DFT results

formula & symmetry & functional & result \\
\hline
Bi3InS6 & R3m, rhombohedral & r²SCAN+rVV10 & root-mean-square displacement of Bi along one axis at 0 K 0.036 Å; root-mean-square displacement of In along one axis at 0 K 0.045 Å; root-mean-square displacement of S along one axis at 0 K 0.056 Å \\
Cs2ThF6 & Immm, orthorhombic & r²SCAN & root-mean-square displacement of Cs along one axis at 0 K 0.047 Å; root-mean-square displacement of Th along one axis at 0 K 0.032 Å; root-mean-square displacement of F along one axis at 0 K 0.071 Å \\
Co3B7O13I & R3c & r²SCAN+U & root-mean-square displacement of Co along one axis at 0 K 0.043 Å; root-mean-square displacement of B along one axis at 0 K 0.049 Å; root-mean-square displacement of O along one axis at 0 K 0.048 Å; root-mean-square displacement of I along one axis at 0 K 0.039 Å \\
La3SbO3 & C2/m, monoclinic & r²SCAN & root-mean-square displacement of La along one axis at 0 K 0.035 Å; root-mean-square displacement of Sb along one axis at 0 K 0.039 Å; root-mean-square displacement of O along one axis at 0 K 0.062 Å \\
WNi4 & I4/m, tetragonal & r²SCAN & root-mean-square displacement of W along one axis at 0 K 0.027 Å; root-mean-square displacement of Ni along one axis at 0 K 0.038 Å \\
MgTiRh4Zn2 & P4/mmm, tetragonal & r²SCAN & root-mean-square displacement of Mg along one axis at 0 K 0.051 Å; root-mean-square displacement of Ti along one axis at 0 K 0.043 Å; root-mean-square displacement of Rh along one axis at 0 K 0.035 Å; root-mean-square displacement of Zn along one axis at 0 K 0.040 Å \\
SrRhTeO6 & P-31c, trigonal & r²SCAN & root-mean-square displacement of Sr along one axis at 0 K 0.041 Å; root-mean-square displacement of Rh along one axis at 0 K 0.031 Å; root-mean-square displacement of Te along one axis at 0 K 0.030 Å; root-mean-square displacement of O along one axis at 0 K 0.057 Å \\
PrTeCl & P4/nmm, tetragonal & r²SCAN+rVV10 & root-mean-square displacement of Pr along one axis at 0 K 0.036 Å; root-mean-square displacement of Te along one axis at 0 K 0.038 Å; root-mean-square displacement of Cl along one axis at 0 K 0.053 Å \\
Al2SbP & I-42d, tetragonal & r²SCAN+rVV10 & root-mean-square displacement of Al along one axis at 0 K 0.053 Å; root-mean-square displacement of Sb along one axis at 0 K 0.038 Å; root-mean-square displacement of P along one axis at 0 K 0.049 Å \\
La3Pt3Bi4 & I-43d, cubic & r²SCAN+rVV10 & root-mean-square displacement of La along one axis at 0 K 0.038 Å; root-mean-square displacement of Pt along one axis at 0 K 0.037 Å; root-mean-square displacement of Bi along one axis at 0 K 0.034 Å \\
Tm2Ni2Al & Immm, orthorhombic & r²SCAN & root-mean-square displacement of Tm along one axis at 0 K 0.034 Å; root-mean-square displacement of Ni along one axis at 0 K 0.046 Å; root-mean-square displacement of Al along one axis at 0 K 0.051 Å \\
Dy6FeTe2 & P-62m, hexagonal & r²SCAN+rVV10 & root-mean-square displacement of Dy along one axis at 0 K 0.036 Å; root-mean-square displacement of Fe along one axis at 0 K 0.050 Å; root-mean-square displacement of Te along one axis at 0 K 0.037 Å \\
Hf2ZrC2 & R-3m & r²SCAN & root-mean-square displacement of Hf along one axis at 0 K 0.028 Å; root-mean-square displacement of Zr along one axis at 0 K 0.031 Å; root-mean-square displacement of C along one axis at 0 K 0.052 Å \\
ZrRhSb & F-43m, cubic & r²SCAN & root-mean-square displacement of Zr along one axis at 0 K 0.034 Å; root-mean-square displacement of Rh along one axis at 0 K 0.033 Å; root-mean-square displacement of Sb along one axis at 0 K 0.032 Å \\
lithium niobate-type magnesium titanate & - & r²SCAN & root-mean-square displacement of Mg along one axis at 0 K 0.049 Å; root-mean-square displacement of Ti along one axis at 0 K 0.037 Å; root-mean-square displacement of O along one axis at 0 K 0.053 Å \\
magnesium indium selenide (MgIn2Se4) & R-3m, rhombohedral & r²SCAN+rVV10 & root-mean-square displacement of Mg along one axis at 0 K 0.064 Å; root-mean-square displacement of In along one axis at 0 K 0.042 Å; root-mean-square displacement of Se along one axis at 0 K 0.045 Å \\